[r2SCAN] InAu5Y2 [P4/mmm, no. 123]: mass density = 12.93 g cm⁻³, atomisation energy per atom = 4.20 eV/atom, DOS(EF) = 0.44 per eV per atom
[PBE] HfPtSi [Pnma]: mass density = 13.66 g cm⁻³, decomposition energy (negative if stable) = -114 meV per atom, atomisation energy per atom = 6.60 eV/atom, DOS(EF) = 0.08 per eV per atom